Calculated properties

1. AlBP2 (P3m1, No. 156): PBEsol volume 15.8 A^3/atom
2. Y2MgCd (Fm-3m, No. 225): r2SCAN ρ 4.88 g/cc, energy relative to competing phases 5 meV per atom, E_coh per atom 3.00 eV atom⁻¹, density of states at the Fermi energy 0.92 per eV per atom
3. NaZnP (P4/nmm, No. 129): optB86b-vdW ρ 3.55 g/cc, energy relative to competing phases 12 meV per atom
4. KNi2SnAs (P3m1): r2SCAN formation energy -0.18 eV atom⁻¹